Calculated properties

DFT (r2SCAN) predicts that hexagonal copper molybdenum nitride (CuMoN2) (P-6m2) has a cell volume (Z = 1) of 44.88 Å³ and a volume per atom of 11.22 Å³.
DFT (LDA) gives tetragonal GeO2 (I4/mmm) a cell volume of 301.1 Å³ and a number of atoms in the cell of 24.
DFT (PBEsol) predicts that rhombohedral lanthanum aluminum hydride (LaAlH6) (R-3m) has a cell volume (hexagonal axes, 24 atoms) of 217.6 Å³.
SOGGA gives orthorhombic cobalt silicide (CoSi) (Pnma) a cell volume of 89.10 Å³ and a number of atoms in the cell of 8.
PBE+D3(BJ) predicts that monoclinic tungsten molybdenum sulfide (WMo2S6) (Cm) has a cell volume (Z = 2) of 310.2 Å³.
optB86b-vdW gives HfTe2 (P-3m1) a cell volume (Z = 1) of 89.52 Å³.
DFT (r2SCAN) gives PbSnO2 (P4mm) a cell volume of 76.72 Å³ and a number of atoms in the cell of 4.
DFT (PBEsol) gives tetragonal La-Co-Pb compound LaCoPb (P4/nmm) a cell volume (Z = 2) of 144.2 Å³.
DFT (r2SCAN) predicts that orthorhombic lanthanum cobalt nitride (La2CoN3) (Immm) has a cell volume (12 atoms) of 177.2 Å³ and a volume per atom of 14.77 Å³.
DFT (PBEsol) gives orthorhombic Ti2N2O (Cmc21) a cell volume of 325.4 Å³, a number of formula units Z of 4 and a volume per atom of 16.27 Å³.
DFT (r2SCAN) predicts that orthorhombic Fe-Ni compound Fe2Ni (Immm) (remark: doubtful: it relaxed to a cell whose proportions differ from the given one's by over 8%) has a cell volume of 69.29 Å³ and a number of formula units Z of 2.
DFT (r2SCAN) gives cubic Eu (Im-3m) a cell volume of 86.52 Å³ and a number of atoms in the cell of 2.
DFT (r2SCAN) gives orthorhombic calcium gallium rhodium oxide (Ca2GaRhO5) (Cmc21) a cell volume (Z = 4) of 422.3 Å³ and a volume per atom of 11.73 Å³.
DFT (PBE) gives tetragonal sodium aluminum iodide (NaAlI4) (P-42c) a cell volume (12 atoms) of 637.2 Å³.
DFT (r2SCAN) predicts that Sc4Co3Ru (P4/mmm) has a cell volume of 125.9 Å³ and a number of atoms in the cell of 8.
AM05 gives SnMg3O4 (P-4m2) a cell volume (8 atoms) of 108.8 Å³ and a volume per atom of 13.60 Å³.
PET-OMAD-S (machine-learned potential) predicts that orthorhombic Ba-Sr-Pd-Al compound BaSrPd2Al4 (Amm2) has a cell volume of 365.1 Å³ and a number of formula units Z of 2.
DFT (PBEsol) gives orthorhombic silver titanium selenide (Ag2TiSe3) (Cmc21) a cell volume (Z = 4) of 563.8 Å³.
rev-vdW-DF2 gives trigonal tin molybdenum selenide (SnMo2Se8) (P-3m1) a cell volume (Z = 1) of 322.5 Å³.
DFT (PBEsol) predicts that orthorhombic barium strontium bismuth antimonide (Ba3SrBiSb) (Imm2) has a cell volume of 498.1 Å³ and a number of atoms in the cell of 12.
r2SCAN+rVV10 predicts that SnIr2O7 (Pm) has a cell volume (80 atoms) of 919.2 Å³ and a volume per atom of 11.49 Å³.
hybrid DFT (HSE06) predicts that orthorhombic calcium fluoride (CaF2) (Pnma) has a cell volume of 151.0 Å³, a number of formula units Z of 4 and a volume per atom of 12.58 Å³.
DFT (r2SCAN) predicts that tetragonal mercury cadmium oxide (HgCd3O4) (I-42m) has a cell volume of 266.6 Å³ and a number of atoms in the cell of 16.
r2SCAN+rVV10 predicts that monoclinic Zr2OSe3 (C2/m) has a cell volume (Z = 4) of 515.8 Å³ and a volume per atom of 21.49 Å³.
DFT (PBEsol) gives C54-TiSi2 a cell volume (24 atoms) of 330.9 Å³ and a volume per atom of 13.79 Å³.
DFT (LDA) predicts that AlB5N6 (P-6m2) has a cell volume (12 atoms) of 118.4 Å³ and a volume per atom of 9.864 Å³.
DFT (PBEsol) predicts that tetragonal strontium titanium tin oxide (Sr2TiSnO6) (P4/mmm) has a cell volume (10 atoms) of 126.1 Å³.
DFT (PBEsol) predicts that hexagonal Ti4GaC2Se (P-6m2) has a cell volume of 105.7 Å³ and a number of atoms in the cell of 8.
MACE-MPA-0 (machine-learned potential) gives MnCu4ZnGa2 (P4/mmm) a cell volume (8 atoms) of 106.5 Å³.
DFT (PBEsol) gives trigonal gallium oxide (Ga2O3) (P-3m1) a cell volume of 53.67 Å³ and a number of atoms in the cell of 5.
DFT (r2SCAN) predicts that hexagonal Si3BN5 (P-6) has a cell volume of 275.9 Å³, a number of atoms in the cell of 27 and a volume per atom of 10.22 Å³.
DFT (r2SCAN) gives Ni2CuIn (Fm-3m) a cell volume (16 atoms) of 206.8 Å³.